{"formula": "Na2S3", "sg": "C2/c", "xc": "r2SCAN", "energy above the ground-state hull [meV/atom]": 7, "cohesive energy [eV/atom]": 3.02, "ρ [g cm⁻³]": 2.18}
{"formula": "tetragonal Ni30OsSi9", "sg": "I4/m", "case": "(211) slab", "xc": "RPBE", "RPBE E_ads(N2, molecular) [eV]": -0.54}
{"formula": "Cu2TiS3", "sg": "C2/m", "xc": "r2SCAN", "energy above the ground-state hull [meV/atom]": 20, "cohesive energy [eV/atom]": 4.46, "ρ [g cm⁻³]": 4.38}
{"formula": "orthorhombic NiSn4", "sg": "Fddd", "case": "tin-119 Mössbauer spectra", "xc": "r2SCAN", "Sn Mössbauer isomer shift with respect to CaSnO3 or SnO2 [mm/s]": 2.29, "ΔE_Q(Sn) [mm/s]": 0.95, "V_zz at the Sn nucleus [×10²¹ V/m²]": -11.0, "asymmetry parameter η of the Sn EFG tensor": 0.55}
{"formula": "CuAu-ordered GaAlN2", "sg": "P-4m2", "case": "nitrogen-on-gallium antisite defect", "xc": "r2SCAN with HSE06 band edges", "number of unpaired electrons in the +2 charge state": 0.00, "number of unpaired electrons in the +1 charge state": 1, "number of unpaired electrons in the 0 charge state": 0.00, "number of unpaired electrons in the -1 charge state": 1, "number of unpaired electrons in the -2 charge state": 0.00}
{"formula": "B4C", "sg": "Cc", "xc": "r2SCAN", "V/N [Å³ per atom]": 7}
{"formula": "orthorhombic CaSnO3", "case": "(100) slab, outermost layer 2 O, subsurface Ca, from the bulk band edges", "xc": "r2SCAN", "CBM depth below vacuum [eV]": 4.0}
{"formula": "BiScNpO6", "sg": "P-31c", "xc": "r2SCAN", "energy above the ground-state hull [meV/atom]": 51, "cohesive energy [eV/atom]": 5.84, "ρ [g cm⁻³]": 7.55, "heat of formation with spin-orbit effects included [eV/atom]": -2.733}
{"formula": "monoclinic ZnAlGeAs3", "sg": "Cm", "xc": "r2SCAN+rVV10", "V/N [Å³ per atom]": 22}
{"formula": "half-Heusler TiPtGe", "sg": "F-43m", "case": "-1.2% biaxial strain in the (110) plane", "xc": "PBEsol+DMFT", "long-time d-shell moment in the paramagnet (maximum over sites) [μ_B]": 0.000, "largest unscreened (instantaneous) d-shell local moment [μ_B]": 1.574}
{"formula": "R-3m Bi4Te3(10-14) on Pnma Rb2ZnCl4(011)", "xc": "r2SCAN+rVV10", "separation work [J m-2]": 0.18, "minimum interfacial distance [angstrom]": 3.19, "interfacial dipole [eV]": 0.70}
{"formula": "tetragonal GdNi4As2", "sg": "P4_2/mnm", "case": "(100) slab, d_slab = 7.2 Å", "xc": "PBEsol+SOC", "workfunction [eV]": 4.7}